| formula | space group | functional | remark | result |
|---|---|---|---|---|
| hexagonal Rh2Ge | P-62m, hexagonal | rSCAN | - | volume of the conventional unit cell (9 atoms) 129.1 Å³ |
| tetragonal TbNaO2 | I41/amd, tetragonal | r2SCAN | - | volume of the conventional unit cell (Z = 4) 219.9 Å³; volume per atom 13.74 Å³ |
| Pd2NiSi4 | R-3m | r2SCAN | - | volume of the conventional unit cell (hexagonal axes, 21 atoms) 310.6 Å³; volume per atom 14.79 Å³ |
| trigonal YIn2ScN4 | P3m1, trigonal | r2SCAN | - | volume of the conventional unit cell 126.6 Å³; number of formula units Z 1; volume per atom 15.83 Å³ |
| trigonal LuCa2Se2S | P-3m1, trigonal | r2SCAN | - | volume of the conventional unit cell (Z = 1) 140.8 Å³ |
| tetragonal Cu2NiFe | P4mm, tetragonal | r2SCAN | - | volume of the conventional unit cell (Z = 1) 45.40 Å³ |
| TaNbO5 | P21/m | PET-OMat-S (machine-learned potential) | - | volume of the conventional unit cell (Z = 2) 200.0 Å³ |
| tetragonal Mo2Ti5 | I4/mmm, tetragonal | SevenNet-l3i5 (machine-learned potential) | doubtful: it relaxed to a cell whose proportions differ from the given one's by over 8% | volume of the conventional unit cell (Z = 2) 234.7 Å³ |
| monoclinic Co8Pt3Fe | P2/m, monoclinic | PET-OMat-S (machine-learned potential) | - | volume of the conventional unit cell (Z = 1) 147.2 Å³ |
| orthorhombic Zr2PbBaO6 | Pmm2, orthorhombic | PBE | - | volume of the conventional unit cell (Z = 1) 151.0 Å³ |
| cubic Zr6ScN8 | Fm-3m, cubic | r2SCAN | - | volume of the conventional unit cell 748.2 Å³; number of atoms in the cell 60 |
| B2 AlRh | Pm-3m, cubic | PET-OMat-S (machine-learned potential) | - | volume of the conventional unit cell (2 atoms) 27.02 Å³ |
| trigonal ZrNa2Se2 | P-3m1, trigonal | r²SCAN+rVV10 | - | volume of the conventional unit cell (5 atoms) 128.8 Å³ |
| AlB2-type BaGa2 | P6/mmm | MACE-MPA-0 (machine-learned potential) | - | volume of the conventional unit cell (Z = 1) 87.72 Å³; volume per atom 29.24 Å³ |
| La2AgCu | Pmn21 | r2SCAN | - | volume of the conventional unit cell 214.5 Å³; number of formula units Z 2 |
| orthorhombic MgLiNaCl4 | Imma, orthorhombic | r2SCAN | - | volume of the conventional unit cell (28 atoms) 618.2 Å³; volume per atom 22.08 Å³ |
| rhombohedral NiFeSi2 | R3, rhombohedral | PBE | - | volume of the conventional unit cell (hexagonal axes, 48 atoms) 534.7 Å³; volume per atom 11.14 Å³ |
| K2LiNbSe4 | Fddd | r²SCAN+rVV10 | - | volume of the conventional unit cell (Z = 8) 1903 Å³ |
| Ca3TlN | Pm-3m | rev-vdW-DF2 | - | volume of the conventional unit cell (Z = 1) 117.1 Å³; volume per atom 23.42 Å³ |
| orthorhombic NiIrMnTa | Pmmm, orthorhombic | PBEsol | - | volume of the conventional unit cell (Z = 1) 52.70 Å³ |
| Sr2ZrTiO6 | P4mm | rigid-ion Morse (force field) | doubtful | volume of the conventional unit cell (10 atoms) 133.1 Å³ |
| trigonal Fe2Ag3Na11O9 | P3, trigonal | PBE+U | - | volume of the conventional unit cell 436.0 Å³; number of atoms in the cell 25 |
| tetragonal Ir3Ge | I4/mcm, tetragonal | PET-MAD-S 1.6 (machine-learned potential) | - | volume of the conventional unit cell (Z = 4) 227.6 Å³; volume per atom 14.22 Å³ |
| hexagonal PbIn2Ni3 | P6/mmm, hexagonal | r2SCAN | - | volume of the conventional unit cell 104.8 Å³; number of formula units Z 1; volume per atom 17.47 Å³ |